First-principles data

Within SCAN, β-bismuth oxide (-1% biaxial strain in the (001) plane) is found to have an effective mass of electrons of 0.31 m_0.
Ra2HoCu2CoO7 [#47] was studied in r2SCAN+U, where its effective mass of electrons equals 0.68 m_0.
TlTeS3 [#12] was studied in r2SCAN+rVV10, where its effective mass of electrons equals 0.44 m_0.
CaMg3SiN4 [#88] was studied in r2SCAN meta-GGA, where its effective mass of electrons equals 0.37 m_0.
CaPmCuSe3 [#11] was studied in r2SCAN+rVV10, where its effective mass of electrons equals 0.48 m_0.
Within vdW-DF-C09, Rb2PdH6 [#225] is found to have an effective mass of electrons of 0.86 m_0.
FrLiMgS2 [I-4m2] was studied in r2SCAN+rVV10, where its effective mass of electrons equals 0.44 m_0.
MnSb2O6Se [C2/c] was studied in r2SCAN+U, where its effective mass of electrons equals 0.72 m_0.
C5H11NO [#14] was studied in r2SCAN+rVV10, where its effective mass of electrons equals 16.00 m_0.
Within r2SCAN+SOC, ScAl4P5 [#82] (remark: doubtful) is found to have an effective mass of electrons of 0.61 m_0.
Within r2SCAN meta-GGA, LaAl2B28 [P1] is found to have an effective mass of electrons of 0.73 m_0.
PTeF3 [#31] (at 8 GPa) was studied in AK13 (remark: doubtful), where its effective mass of electrons equals 1.95 m_0.
Within r2SCAN meta-GGA, BaB2Se4 [#87] is found to have an effective mass of electrons of 1.20 m_0.
PbCdTe2 [#160] was studied in r2SCAN meta-GGA, where its effective mass of electrons equals 0.43 m_0.
ordered Sr0.5Ca0.5O [#166] (1 + 1 superlattice) was studied in r2SCAN meta-GGA, where its effective mass of electrons equals 0.54 m_0.
Sr2NiF6 [#164] was studied in PBEsol+U (remark: doubtful), where its effective mass of electrons equals 4.57 m_0.
Within r2SCAN+rVV10, Cs2CaBr3Cl [#71] is found to have an effective mass of electrons of 0.40 m_0.
BiTi4S8 [C2] was studied in r2SCAN meta-GGA, where its effective mass of electrons equals 1.40 m_0.
Within r2SCAN+rVV10, Bi3AsS3 [#11] is found to have an effective mass of electrons of 0.17 m_0.
Within r2SCAN meta-GGA, K3Hg2Cl2F5 [#139] is found to have an effective mass of electrons of 0.53 m_0.
Within r2SCAN+rVV10, ScH2Cl [#166] is found to have an effective mass of electrons of 1.20 m_0.
Within DFT (PBEsol), Cd3Ga3Si2SbO14 [#150] is found to have an effective mass of electrons of 0.27 m_0.
AgPbInS3 [#8] was studied in HISS+SOC, where its effective mass of electrons equals 0.57 m_0.
BeAg2SnTe2Se2 [C2] was studied in DFT (PBEsol) (remark: doubtful: the gap is so narrow that the bands may be inverted), where its effective mass of electrons equals 0.05 m_0.